Computed values

When Pb2PoS (space group P63/mmc) is calculated with r2SCAN, the unit-cell volume (Z = 2) is 255.4 Å³ and the volume per atom is 31.93 Å³.